First-principles data

## SrSeO3 (Pnma)
DFT (r2SCAN) results
cell volume V (Z = 4): 306.2 Å³

## TeSe (P1)
DFT (PBEsol) results
volume of the unit cell: 164.7 Å³
number of formula units Z: 3